{"compound": "CoAg7", "space_group": "#139", "method": "DFT (PBEsol)", "remark": "not the ground state", "lowest Γ-point phonon frequency excluding acoustic modes (imaginary reported as negative) [1/cm]": 89.51}
{"compound": "Ba5Sb2OSe", "space_group": "#123", "system": "holes", "method": "HSE06+SOC", "maximum PF/τ at 900 K with a Seebeck coefficient of at least 100 μV/K in magnitude [×10¹⁰ W/(m K² s)]": 11}
{"compound": "HfZrO4", "space_group": "#7", "system": "interstitial H neighboring a Ga-for-Hf substitution, alloy with ordered site occupancy", "method": "hybrid DFT (HSE06)", "(1+/0) donor level above the valence band [eV]": 0.55, "(1+/0) donor level below the conduction band [eV]": 5.03, "(0/2-) transition level above the valence band [eV]": 4.30, "(0/2-) transition level below the conduction band [eV]": 1.28}
{"compound": "CoSCl", "space_group": "#59", "method": "r²SCAN+rVV10", "hole DOS mass m_dh [m_e]": 2.1, "N_V (300 K) [per cm³]": 7.5e+19, "splitting of the top two valence bands [eV]": 0.17}
{"compound": "RbLiUTe3", "space_group": "#63", "method": "r²SCAN+rVV10", "maximum spin moment within an atomic sphere [μB]": 2.16}
{"compound": "ferroelectric orthorhombic ZrO2(110)/PrAlO3(11-20) heterointerface", "method": "r²SCAN+rVV10 with HSE06 band edges", "remark": "4f levels left out", "VBO (ZrO2 − PrAlO3) [eV]": -0.822, "CBO (ZrO2 − PrAlO3) [eV]": -0.765}
{"compound": "Lu2Rh2O7 pyrochlore", "method": "hybrid DFT (HSE06)", "theoretical smallest direct gap [eV]": 1.22}
{"compound": "Ca2I3Br", "space_group": "#164", "method": "PET-MAD-S 1.6 (machine-learned potential)", "E_f [eV per atom]": -1.78}